Zr2TiNb6 (space group Fmmm), under 3 GPa by PET-MAD-S 1.6 (machine-learned potential) -> lowest optical phonon at the zone centre (negative if imaginary) 72.51 cm⁻¹
PtNb2Te6 (space group C2/m) by rev-vdW-DF2 -> energy of formation -0.40 eV per atom
La2RhIrB2N2 (space group P-4m2) by r2SCAN -> field gradient's asymmetry (B) 0.15, field gradient Vzz (N) -0.85 ×10²¹ V/m², field gradient's asymmetry (N) 0.35
Ba2Ag3ZnSb4 (space group P-4m2) by r2SCAN+rVV10 -> energy of formation -0.58 eV per atom
Zr6RuO (space group P-1) by r2SCAN -> reflectance (450 nm) 53 %, reflectance (550 nm) 55 %, reflectance (633 nm) 55 %, reflectance (650 nm) 55 %
CdGa4Bi4S (space group R3m), (11-23) surface by r2SCAN+rVV10 -> surface energy 0.58 J/m²
Hf3ZrSn2 (space group P-4m2) by vdW-DF-cx -> volume 22.0 Å³ per atom
Ge3Si2O(PO4)6 (space group P-31c), conduction electrons by HSE06 -> Seebeck coefficient at 600 K (doping 1e+18 per cm³) -527 μV/K, Seebeck coefficient at 600 K (doping 1e+19 per cm³) -330 μV/K, Seebeck coefficient at 600 K (doping 1e+20 per cm³) -151 μV/K, Seebeck coefficient at 600 K (doping 1e+21 per cm³) -28 μV/K
RhPdGe2 (space group P21/m) by r2SCAN -> absorption of a small sphere in water (400 to 700 nm) 12 μm²/μm³, absorption of a small sphere in water (700 to 1350 nm) 4.5 μm²/μm³
Cmcm ScGe2(021) on Fm-3m CaS(100) by r2SCAN+rVV10 (remark: this method failed a lab check: work of separation) -> work of separation 0.601 J/m²
Zr3TaC2N2 (space group R-3m) by r2SCAN -> nearest neighbours (Ta–C) 2.25 Å, nearest neighbours (Zr–N) 2.28 Å, nearest neighbours (Zr–C) 2.30 Å
Y8GaGe3Te4 (space group R-3m), As substitutional on Ge (AsGe), 1-in-6 replacement by PBEsol -> substitution energy -1.55 eV